Sr4Ag3Zn in Pmm2, no. 25; DFT (r2SCAN); variation of reflectance R with polarisation at 555 nm: 16 points